crystal & symmetry & system & theory & result \\
\hline
monoclinic IrNi$_{40}$CuTe$_{32}$ & Pm & (001) surface & r²SCAN & DFT-r2SCAN adsorption energy of atomic hydrogen -0.44 eV; DFT-r2SCAN adsorption energy of atomic sulfur 0.35 eV; E$_{ads}$(H) − E$_{ads}$(S) (r2SCAN) -0.79 eV \\
hexagonal Cu$_3$SrSi$_2$ & P6/mmm & (20-21) surface, slab: large & r²SCAN & DFT-r2SCAN adsorption energy of atomic hydrogen -0.95 eV; DFT-r2SCAN adsorption energy of atomic oxygen -1.70 eV; E$_{ads}$(H) − E$_{ads}$(O) (r2SCAN) 0.75 eV \\
orthorhombic CuPdY & Cmcm & (130) surface & r²SCAN & DFT-r2SCAN adsorption energy of atomic hydrogen -0.53 eV; r2SCAN-calculated adsorption energy E$_{ads}$ for CO -1.26 eV; r²SCAN adsorption energy difference ΔE_H − ΔE_CO 0.73 eV \\